Formula, Space group, System, Functional, Remark, Only stable charge [e]
gallium antimonide GaSb, -, Si_Sb-Zn_Ga associate, HSE06, shallow levels aren't counted, -2
indium phosphide InP, -, Mg_In-N_P associate, HSE06, shallow levels aren't counted, -1
2H-WSe2, P63/mmc, P on Se's site next to Re on W's site, HSE06, shallow levels aren't counted, 0
zinc-blende GaAs, F-43m, vacancy of Ga next to interstitial Li, HSE06, the atom fills the vacancy; shallow levels aren't counted, -2
InGaZnO4, P2/m, "Al on Ga's site next to Mg on Zn's site, an ordered alloy", HSE06, shallow levels aren't counted, 0